Formula; Space group; Case; Method; Result
ZnPS3/In2Se3-oct vdW heterojunction; -; -; HSE06 with r2SCAN's spin-orbit shift; "calculated lower sheet's gap 1.504 eV; calculated upper sheet's gap 3.430 eV"
film of orthorhombic Pt3Ge2(001) on trigonal HfS2(0001); -; -; r2SCAN+rVV10; "shortest distance across 2.27 Å; interface dipole -0.35 eV"
Li2CaSnS4; I-42m, #121; -; r2SCAN with spin–orbit coupling; "valence spin splitting 0.00 meV; conduction spin splitting 0.00 meV"
La2ScIr4Ga3; P-4m2, #115; -; DFT (r2SCAN); "elastic constant (C11) 185 GPa; elastic constant (C12) 92.6 GPa; elastic constant (C13) 112 GPa; elastic constant (C33) 189 GPa; elastic constant (C44) 21.5 GPa; elastic constant (C66) 51.6 GPa"
yttrium disulfide; C2/m, #12; -; hybrid DFT (HSE06); volume 22.8 Å³ per atom
AuIn2SbTe2; I-4m2, #119; on the lattice of AgIn2SbTe2; TM; calculated band gap 0.00 eV
BaGa2Te4; P4/nbm, #125; -; DFT (r2SCAN); r2SCAN gap without the coupling 0.81 eV
Al3As2Sb; P31m, #157; on the lattice of Ga3As2Sb; DFT (r2SCAN); calculated band gap 1.39 eV
Ba3Pd2Sn4; C2/m, #12; -; DFT (r2SCAN); resistivity times mean free path along worst axis 165 ×10⁻¹⁶ Ω m²
Ti2V2W3; R-3m, #166; -; SevenNet-0 (machine-learned potential); volume 15.4 Å³ per atom
SrRuSi2; P2_1/m, #11; -; DFT (r2SCAN); "interband ε2 (0.5 eV) 40; interband ε2 (0.75 eV) 24; interband ε2 (1 eV) 16; interband ε2 (1.25 eV) 14; interband ε2 (1.5 eV) 12; interband ε2 (2 eV) 13"
Sr2Pt6GeAs; C2/m, #12; -; DFT (r2SCAN); "mean Bader charge (Sr) 1.49 e; mean Bader charge (Pt) -0.61 e; mean Bader charge (Ge) 0.54 e; mean Bader charge (As) 0.15 e"
InNb6Te8; P-3; -; DFT (r2SCAN); magnetic moment 0.00 μB per atom
CoPtSnO6; P4_2nm, #102; -; r2SCAN+U; "field gradient Vzz (Co) 17.8 ×10²¹ V/m²; field gradient's asymmetry (Co) 0.10; quadrupole coupling size (Co) 181 MHz; highest NQR line (Co) 38.6 MHz; field gradient Vzz (Sn) 8.06 ×10²¹ V/m²; field gradient's asymmetry (Sn) 0.31"
V2O2(AsO4); P2_12_12_1, #19; -; r2SCAN+U; magnetisation 0.35 T
SnGeVO6; P4_2nm, #102; -; r2SCAN+U and HSE06; "largest longitudinal e 0.14 C/m²; largest longitudinal d 0.5 pC/N; largest shear d 1.2 pC/N; size of hydrostatic d 0.0 pC/N; largest longitudinal g 2.9 mV m/N; largest thickness coupling k2 0.0 %"
Pca21 ZrO2(110) on Fm-3m PbSe(110); -; -; r2SCAN+rVV10; "work of separation 0.80 J/m²; shortest distance across 2.34 Å; interface dipole -0.51 eV"
LuPtSn; F-43m; (110) surface; DFT-LDA; surface energy 1.40 J/m²
plutonium diselenide; P4/nmm, #129; -; DFT (PBEsol); volume 21.9 Å³ per atom
RbPb2PuCl8; P-1; -; r2SCAN+U; "energy above hull 59 meV/atom; density 4.23 g/cm³"
BaGa2O3S; Imm2; (110) surface, ending in S over GaO and, on the other side, ending in O over O and BaGa2; DFT (r2SCAN); "mean surface energy 0.95 J/m²; filled surface states above valence top 1.05 eV; mean tensile surface stress averaged over directions 1.5 N/m"
KCoScCl6; C2, #5; -; hybrid DFT (HSE06); sizes of the largest moments within atomic spheres (Co) 2.69 μB
CaCrO3; -; (001) film, about 8 Å thick, with S for the outermost O; DFT (r2SCAN); "density of states within about 0.2 eV of the Fermi level 0.349 states/eV per atom; spin polarisation near the Fermi level 100 %; largest spin moment on one atom 2.634 μB"
CaLaPd2Ga2; P-3m1, #164; -; DFT (r2SCAN); "elastic constant (C11) 123 GPa; elastic constant (C12) 90.1 GPa; elastic constant (C13) 50.5 GPa; elastic constant (C33) 54.6 GPa; elastic constant (C44) 18.6 GPa; elastic constant (C14) -4.4 GPa"
Mg3GaSn2; C2/c, #15; -; DFT (r2SCAN); "states at the Fermi level per eV per atom of its element (Ga 4s) 0.11; states at the Fermi level per eV per atom of its element (Ga 4p) 0.45; states at the Fermi level per eV per atom of its element (Sn 5s) 0.073; states at the Fermi level per eV per atom of its element (Sn 5p) 0.48"
Au2InAl3; P-4m2, #115; -; DFT (r2SCAN); "plasma frequency 7.35 eV; rms Fermi velocity 11.9 ×10⁵ m/s; resistivity times mean free path 11.4 ×10⁻¹⁶ Ω m²; lowest plasma frequency 7.00 eV; highest plasma frequency 7.52 eV; resistivity times mean free path along best axis 10.9 ×10⁻¹⁶ Ω m²"
wurtzite aluminum antimonide; P6_3mc, #186; Al vacancy; r2SCAN+rVV10 with HSE06 band edges; "zero phonon line (hole capture at charge -3) 1.04 eV; relaxation energy (hole capture at charge -3) 0.10 eV; emission peak if radiative (hole capture at charge -3) 0.94 eV; emission width at 300 K (hole capture at charge -3) 0.17 eV"
Tl2Ni3PdSe6; P-3m1, #164; -; DFT (r2SCAN); "energy above hull 18 meV/atom; cohesive energy 3.52 eV/atom; density 7.26 g/cm³; formation energy with spin-orbit coupling -0.386 eV/atom"
BiNiO3; R3; -; r2SCAN+U; "magnetisation 0.20 T; spin polarisation at Fermi level 100 %"
Nb4Pt5Sn5; I-4, #82; -; DFT (r2SCAN); "electrons per atom (filled shells, Nb 4d) 4.1; band centre from the valence band top (filled shells, Nb 4d) -2.29 eV; electrons per atom (filled shells, Pt 5d) 8.8; band centre from the valence band top (filled shells, Pt 5d) -3.99 eV; electrons per atom (filled shells, Sn 5s) 1.4; band centre from the valence band top (filled shells, Sn 5s) -7.40 eV"
barium cyanamide; R-3m, #166; -; DFT (r2SCAN); "elastic constant (C11) 70.4 GPa; elastic constant (C12) 35.2 GPa; elastic constant (C13) 40.1 GPa; elastic constant (C33) 93.7 GPa; elastic constant (C44) 0.1 GPa; elastic constant (C14) -0.3 GPa"
Sr3Mn2VO9; P2/c, #13; -; r2SCAN+U; "energy above hull 48 meV/atom; density 5.50 g/cm³"